Calculations on tetragonal Ta3Te2 [No. 139] with r2SCAN+rVV10 yield a strain ε of the layer when freed from the bulk of 0.0 %, an interlayer spacing in the crystal of 9.25 angstrom and a minimum interlayer atom–atom distance of 4.07 angstrom.